Computed values

With r²SCAN, we obtain for Y2FePtC (space group P4/mmm) a states at the Fermi level per eV per atom of its element (Y 4d) of 0.59, a states at the Fermi level per eV per atom of its element (Fe 3d) of 0.49, a states at the Fermi level per eV per atom of its element (Pt 5d) of 0.17 and a states at the Fermi level per eV per atom of its element (C 2p) of 0.18.
With r²SCAN, we obtain for Ni3Rh3Pt (space group R-3) a states at the Fermi level per eV per atom of its element (Ni 3d) of 1.11, a states at the Fermi level per eV per atom of its element (Rh 4d) of 1.17 and a states at the Fermi level per eV per atom of its element (Pt 5d) of 0.69.
With r²SCAN, we obtain for CaPdAuSn (space group F-43m) a states at the Fermi level per eV per atom of its element (Ca 3d) of 0.30, a states at the Fermi level per eV per atom of its element (Pd 4d) of 0.25, a states at the Fermi level per eV per atom of its element (Au 5d) of 0.091, a states at the Fermi level per eV per atom of its element (Sn 5s) of 0.059 and a states at the Fermi level per eV per atom of its element (Sn 5p) of 0.56.
Calculations on Ni3Pt4In (space group Pmma) with r²SCAN yield a states at the Fermi level per eV per atom of its element (Ni 3d) of 0.97, a states at the Fermi level per eV per atom of its element (Pt 5d) of 0.38, a states at the Fermi level per eV per atom of its element (In 5s) of 0.067 and a states at the Fermi level per eV per atom of its element (In 5p) of 0.20.
With r2SCAN+rVV10, we obtain for La2RhAgBi4 (space group P-4m2) a states at the Fermi level per eV per atom of its element (La 5d) of 0.58, a states at the Fermi level per eV per atom of its element (La 4f) of 0.13, a states at the Fermi level per eV per atom of its element (Rh 4d) of 1.18, a states at the Fermi level per eV per atom of its element (Ag 4d) of 0.088, a states at the Fermi level per eV per atom of its element (Bi 6s) of 0.020 and a states at the Fermi level per eV per atom of its element (Bi 6p) of 0.48.
Calculations on Ni5Pt6As (space group Immm) with r²SCAN yield a states at the Fermi level per eV per atom of its element (Ni 3d) of 1.25, a states at the Fermi level per eV per atom of its element (Pt 5d) of 0.50, a states at the Fermi level per eV per atom of its element (As 4s) of 0.061 and a states at the Fermi level per eV per atom of its element (As 4p) of 0.22.
With r²SCAN, we obtain for LaCuAu4Al2 (space group R-3m) a states at the Fermi level per eV per atom of its element (La 5d) of 0.63, a states at the Fermi level per eV per atom of its element (La 4f) of 0.076, a states at the Fermi level per eV per atom of its element (Cu 3d) of 0.089, a states at the Fermi level per eV per atom of its element (Au 5d) of 0.086 and a states at the Fermi level per eV per atom of its element (Al 3p) of 0.42.
With r2SCAN+rVV10, we obtain for PbSe3 (space group Pnma) a states at the Fermi level per eV per atom of its element (Pb 6s) of 0.002, a states at the Fermi level per eV per atom of its element (Pb 6p) of 0.013 and a states at the Fermi level per eV per atom of its element (Se 4p) of 0.011.
With r²SCAN, we obtain for Ba2Mg6AgGa (space group R-3m) a states at the Fermi level per eV per atom of its element (Ba 5d) of 0.93, a states at the Fermi level per eV per atom of its element (Ag 4d) of 0.026, a states at the Fermi level per eV per atom of its element (Ga 4s) of 0.020 and a states at the Fermi level per eV per atom of its element (Ga 4p) of 0.35.
Calculations on La2Pd3ZnSn4 (space group P-4m2) with r²SCAN yield a states at the Fermi level per eV per atom of its element (La 5d) of 0.58, a states at the Fermi level per eV per atom of its element (La 4f) of 0.10, a states at the Fermi level per eV per atom of its element (Pd 4d) of 0.20, a states at the Fermi level per eV per atom of its element (Zn 3d) of 0.009, a states at the Fermi level per eV per atom of its element (Sn 5s) of 0.045 and a states at the Fermi level per eV per atom of its element (Sn 5p) of 0.34.
With r²SCAN, we obtain for D03 NdMg3 a states at the Fermi level per eV per atom of its element (Nd 5d) of 1.07.
Calculations on SrBiSb2 (space group P4/mmm) with r2SCAN+rVV10 yield a states at the Fermi level per eV per atom of its element (Sr 4d) of 0.23, a states at the Fermi level per eV per atom of its element (Bi 6s) of 0.034, a states at the Fermi level per eV per atom of its element (Bi 6p) of 0.51, a states at the Fermi level per eV per atom of its element (Sb 5s) of 0.048 and a states at the Fermi level per eV per atom of its element (Sb 5p) of 0.50.
Calculations on ScMnCu4In2 (space group P4/mmm) with r²SCAN yield a states at the Fermi level per eV per atom of its element (Sc 3d) of 0.73, a states at the Fermi level per eV per atom of its element (Mn 3d) of 0.44, a states at the Fermi level per eV per atom of its element (Cu 3d) of 0.074, a states at the Fermi level per eV per atom of its element (In 5s) of 0.028 and a states at the Fermi level per eV per atom of its element (In 5p) of 0.29.
Calculations on Ti2Fe3Sn (space group P63/mmc) with r²SCAN yield a states at the Fermi level per eV per atom of its element (Ti 3d) of 0.62, a states at the Fermi level per eV per atom of its element (Fe 3d) of 0.30, a states at the Fermi level per eV per atom of its element (Sn 5s) of 0.020 and a states at the Fermi level per eV per atom of its element (Sn 5p) of 0.21.
Calculations on Cs2SrInSb2 (space group Ibam) with r2SCAN+rVV10 yield a states at the Fermi level per eV per atom of its element (Sr 4d) of 0.17, a states at the Fermi level per eV per atom of its element (In 5s) of 0.43, a states at the Fermi level per eV per atom of its element (In 5p) of 0.057, a states at the Fermi level per eV per atom of its element (Sb 5s) of 0.018 and a states at the Fermi level per eV per atom of its element (Sb 5p) of 0.31.
With r²SCAN, we obtain for BaCuAmS3 (space group Cmcm) a states at the Fermi level per eV per atom of its element (Ba 5d) of 0.051, a states at the Fermi level per eV per atom of its element (Cu 3d) of 0.093, a states at the Fermi level per eV per atom of its element (Am 6d) of 0.057, a states at the Fermi level per eV per atom of its element (Am 5f) of 1.83 and a states at the Fermi level per eV per atom of its element (S 3p) of 0.17.
With r²SCAN, we obtain for Co2NbSn (space group Fm-3m) a states at the Fermi level per eV per atom of its element (Co 3d) of 0.12, a states at the Fermi level per eV per atom of its element (Nb 4d) of 1.02, a states at the Fermi level per eV per atom of its element (Sn 5s) of 0.006 and a states at the Fermi level per eV per atom of its element (Sn 5p) of 0.065.
Calculations on Ca3CuGe3 (space group C2/m) with r²SCAN yield a states at the Fermi level per eV per atom of its element (Ca 3d) of 0.18, a states at the Fermi level per eV per atom of its element (Cu 3d) of 0.12, a states at the Fermi level per eV per atom of its element (Ge 4s) of 0.011 and a states at the Fermi level per eV per atom of its element (Ge 4p) of 0.29.
Calculations on Ca3PaPu2N6 (space group C2/m) with r²SCAN yield a states at the Fermi level per eV per atom of its element (Ca 3d) of 0.069, a states at the Fermi level per eV per atom of its element (Pa 6d) of 0.057, a states at the Fermi level per eV per atom of its element (Pa 5f) of 0.24, a states at the Fermi level per eV per atom of its element (Pu 6d) of 0.075, a states at the Fermi level per eV per atom of its element (Pu 5f) of 1.72 and a states at the Fermi level per eV per atom of its element (N 2p) of 0.032.
With r²SCAN, we obtain for Cu7Ag (space group C2/m) a states at the Fermi level per eV per atom of its element (Cu 3d) of 0.099 and a states at the Fermi level per eV per atom of its element (Ag 4d) of 0.049.
Calculations on Ti2Fe21B6 (space group Fm-3m) with r²SCAN yield a states at the Fermi level per eV per atom of its element (Ti 3d) of 0.47, a states at the Fermi level per eV per atom of its element (Fe 3d) of 0.66 and a states at the Fermi level per eV per atom of its element (B 2p) of 0.21.
With r²SCAN, we obtain for YSc5Rh6 (space group Cmmm) a states at the Fermi level per eV per atom of its element (Y 4d) of 0.22, a states at the Fermi level per eV per atom of its element (Sc 3d) of 0.22 and a states at the Fermi level per eV per atom of its element (Rh 4d) of 0.25.
With r²SCAN, we obtain for CaY2Cu (space group P4/mmm) a states at the Fermi level per eV per atom of its element (Ca 3d) of 0.67, a states at the Fermi level per eV per atom of its element (Y 4d) of 0.97 and a states at the Fermi level per eV per atom of its element (Cu 3d) of 0.13.
Calculations on Ta4Nb4Ru (space group I4/mmm) with r²SCAN yield a states at the Fermi level per eV per atom of its element (Ta 5d) of 0.77, a states at the Fermi level per eV per atom of its element (Nb 4d) of 1.08 and a states at the Fermi level per eV per atom of its element (Ru 4d) of 0.38.